First-principles data

We ran r²SCAN on MgO6Rh2Ru [#146] (remark: may be too low, without LO-TO splitting) and found that its highest phonon frequency is 639 cm-1.